compound	symmetry	system	functional	remark	result
non-crystalline 87HfO2·9.6Ta2O5·3.4Al2O3	-	-	r2SCAN+rVV10	a learned potential made the glass; this method failed its lab check; its conductivities tend to be low	thermal conductivity at room temperature from Allen-Feldman theory 0.825 W m⁻¹ K⁻¹; thermal diffusivity α at room temperature 0.327 mm²/s
BaCO3	R3m, rhombohedral	conduction-band electrons	HSE06 + spin-orbit coupling	-	Seebeck coefficient (1e+18 cm⁻³ doping, 600 K) -633 uV/K; Seebeck coefficient (1e+19 cm⁻³ doping, 600 K) -436 uV/K; Seebeck coefficient (1e+20 cm⁻³ doping, 600 K) -242 uV/K; Seebeck coefficient (1e+21 cm⁻³ doping, 600 K) -87 uV/K
SrMn2F6	Pnma	double counting: following, bands: pbesol, kelvin: 600	PBEsol+DMFT at 600 K	-	DMFT magnetic-ion character of the band-edge states (lesser of the two edge values, 0 if there is no gap or a broad band defines it) 67 %
Sr2Bi2O5	Pnma	at 300 K	r²SCAN	-	frequency at 50% cumulative lattice thermal conductivity 35 cm^-1; frequency at 90% cumulative lattice thermal conductivity 102 cm^-1
VSiF6	R-3, rhombohedral	-	r2SCAN+U	-	main component Vzz of the EFG tensor at V -0.26 ×10²¹ V/m²; electric field gradient asymmetry η at the vanadium nucleus 0.00; magnitude of the V quadrupole coupling constant 0.323 MHz; max. NQR freq. (V) 0.069 MHz; main component Vzz of the EFG tensor at Si -0.121 ×10²¹ V/m²; electric field gradient asymmetry η at the silicon nucleus 0.00
Sr2ZnIn8	P4/mmm, tetragonal	-	r²SCAN	-	formation energy -0.29 eV per atom
δ′-Ti2N	I41/amd	-3% biaxial strain in the (100) plane, other dimensions held	r²SCAN	without LO-TO splitting	top zone-centre optical mode 714 cm^-1
RbGeSbBr6	P312, trigonal	-1% uniaxial deformation along [0001]	r²SCAN	-	a 7.257 Å; length of lattice vector c 7.552 Å; density ρ 3.660 g/cm³; average nearest-neighbor distance 2.889 Å; minimum distance from Ge to its nearest neighbors 2.820 Å; longest Ge bond length in the first coordination shell 2.820 Å
Ba4Al6O12Te	I-43m	-	r²SCAN	-	formation energy -3.23 eV per atom
La2MgGa	Cmcm	-	r²SCAN	-	CIE 1976 lightness 83; CIE a* -2; b* (CIELAB color) 1; CIE 1976 a,b chroma 2
TlCaBr3	Cmcm, orthorhombic	-	r2SCAN+rVV10	-	energy offset between the first and second valence bands 0.03 eV
CsGd(SO4)2	P-3, trigonal	-	r2SCAN shifted to the HSE06 gap	-	refractive index perpendicular to the c axis at 589 nm 1.52; refractive index at 589 nm for light polarized along c 1.54
ZrRuAl	Pnma, orthorhombic	-	r²SCAN	-	unscreened plasma energy of the conduction electrons 3.50 eV; minimum unscreened plasma energy over polarizations 2.02 eV; lowest plasmon energy ħω_pl 17.93 eV; solar absorptance at zero transmittance 40 %; daylight transmission at 10 nm thickness 18 %; hyperbolic spectral bandwidth Δ(ħω) 0.00 eV
orthorhombic Ta2NiSe5	-	-	r2SCAN + spin-orbit coupling	The undoped crystal's own electrons and holes change the coefficient by 10 μV/K or more up to 10²⁰ per cm³ at 300 K, up to 10²¹ at 600 K and up to 10²¹ at 900 K, and the second set's often at heavier doping and lower temperature too. Those values, of which some even have their sign reversed, hang on the overlap, and on giving electrons and holes the same relaxation time. r2SCAN can close a real gap	S_undoped(600 K) with DOS scattering 14 uV/K; S_undoped(900 K) with DOS scattering 0 uV/K
Ag2HgGeTeS3	Cm	-	r2SCAN + spin-orbit coupling	The undoped crystal's own electrons and holes change the coefficient by 10 μV/K or more up to 10¹⁸ per cm³ at 300 K, up to 10¹⁹ at 600 K and up to 10²⁰ at 900 K, and the second set's often at heavier doping and lower temperature too. Those values, of which some even have their sign reversed, hang on the gap, and on giving electrons and holes the same relaxation time. r2SCAN usually makes a gap too narrow. HSE06 gives these bands a gap of 0.80 eV	S_undoped(300 K) with DOS scattering -428 uV/K; S_undoped(600 K) with DOS scattering -205 uV/K; S_undoped(900 K) with DOS scattering -140 uV/K
Ag2ZnGeTe4	I-4	Si substituting for Ge, 1 in 4	SevenNet-l3i5 (machine-learned potential)	-	substitutional energy -0.08 eV
trigonal Y2O2S	-	T = 600 K	r²SCAN	-	median mean free path of heat-carrying phonons 26 nm; median group speed of heat-conducting phonon modes 3.4 km s⁻¹; median heat-carrier lifetime 7.7 ps
V2Ir3Mg	P4/mmm, tetragonal	-	r²SCAN	-	density ρ 13.74 g/cm³; average nearest-neighbor distance 2.611 Å; a 2.838 Å; length of lattice vector c 10.55 Å; average distance from the Mg site to its 12 nearest neighbors 2.798 Å
IrI3	P-31m	-	rVV10	-	average volume per atom 34.3 A^3/atom
Li2Ag5Cd5	C2/m, monoclinic	-	r2SCAN+rVV10	-	total magnetic moment per atom 0.00 μB/atom
CdAlSbSe	R3m, rhombohedral	under biaxial strain of -2% in the (0001) plane	GGA-PBEsol	-	lowest zone-center optical phonon frequency (negative if imaginary) 40.07 cm^-1
Hf8Rh3Ag	P4/mmm, tetragonal	-	r²SCAN	-	interband ε2 averaged over 800–2500 nm 34
W3MoAl2C2	P3m1	-	optB88-vdW	-	density of states N(E) averaged over approximately EF ± 0.2 eV 0.604 states/eV per atom
SrB2O4	Cc, monoclinic	-	r²SCAN	-	average Bader volume of Sr 17.2 Å3; average Bader volume of B 1.4 Å3; average Bader volume of O 14.4 Å3